Computed values

Compound & Symmetry & Case & Functional & Result \\
\hline
monoclinic LiMnMoO$_4$F & C2/c & - & DFT-r2SCAN & mass per unit volume 3.79 g/cm³; energy above the convex hull of competing phases 86 meV atom⁻¹; cohesive energy per atom 5.16 eV/atom \\
rhombohedral magnesium iodide (MgI$_2$) & R$\bar{3}$m & 2D sheet, 2 layers & DFT (LDA) & energy of cleavage 0.15 J m⁻² \\
triclinic ZnIn$_2$Te$_3$Se & P1 & $\mathrm{V_{In}}$ defect, site 1a at 0.48 0.52 1.0 & DFT-HSE06 & trap level E$_t$ − E$_v$ (+/-) 0.57 eV; trap depth E$_c$ − E$_t$ (+/-) 1.08 eV; trap level E$_t$ − E$_v$ (-/2-) 1.04 eV; trap depth E$_c$ − E$_t$ (-/2-) 0.61 eV; trap level E$_t$ − E$_v$ (2-/3-) 1.37 eV; trap depth E$_c$ − E$_t$ (2-/3-) 0.27 eV \\
Pnma CaTiO3(010) on Pna21 CdP2(100) & - & - & r²SCAN+rVV10 & ideal work of separation (W$_{sep}$) 0.824 J m⁻²; shortest nearest-neighbor distance across the interface 2.25 Å; interfacial dipole shift -0.117 eV \\